Q: What does HSE give for tetragonal Sr(NH<sub>2</sub>)<sub>2</sub> (#141)?
A: The calculated least direct gap is 3.89 eV and the calculated band gap with spin-orbit coupling is 3.75 eV.

Task: estimate the r2SCAN with HSE06 band edges result for hydrogen in an interstitial position in double perovskite Sr<sub>2</sub>CaMoO<sub>6</sub> (remark: further charges may be stable).
Answer: emission width at 300 K (hole capture at charge 0) 0.65 eV

Q: What does SCAN+rVV10 give for W3Cr (Fm-3m)?
A: The density of states within about 0.2 eV of the Fermi level is 0.413 states/eV per atom and the mean Fermi velocity is 4.413 10⁵ m/s.

Q: What does PET-MAD-S 1.6 (machine-learned potential) give for rhombohedral Sc<sub>4</sub>AgCu<sub>2</sub>Zn (#166)?
A: The lowest optical phonon at the zone centre (negative if imaginary) is 76.81 cm⁻¹.

Task: estimate the r2SCAN+rVV10 result for a ThNi<sub>2</sub>(10-11)/AlInN<sub>2</sub>(010) [wurtzite (10-10)] junction (remark: this method failed a lab check: work of separation).
Answer: work of separation 2.96 J/m²

Q: What does r²SCAN give for orthorhombic Ag<sub>4</sub>F<sub>3</sub> (#38)?
A: The mean Bader basin volume (Ag) is 16.6 Å³ and the mean Bader basin volume (F) is 11.8 Å³.

Task: estimate the HSE result for rhombohedral NbMo<sub>2</sub>C<sub>2</sub> (#166).
Answer: formation energy -0.3 eV/atom

Q: What does r²SCAN give for SrYAgS3 (C2/m)?
A: The volume is 23 Å³/atom.

Task: estimate the r²SCAN result for orthorhombic BaCaCuGe<sub>2</sub>Si (#69).
Answer: mean interband ε2 from 800 to 2500 nm 14

Q: What does r2SCAN with HSE06 band edges give for sulfur replacing fluorine in tetragonal YOF?
A: The emission width at 300 K (electron capture at charge 0) is 0.68 eV.

Task: estimate the r²SCAN result for La2W2O9 (P-1).
Answer: nearest neighbours (W–O) 1.78 Å and nearest neighbours (La–O) 2.46 Å

Q: What does r2SCAN with HSE06 band edges give for the copper self-interstitial in 2H delafossite CuInO<sub>2</sub> (in the growth that favours it most)?
A: The formation energy with Fermi level at valence band top (charge +1) is 0.68 eV and the formation energy with Fermi level at valence band top (charge 0) is 2.26 eV.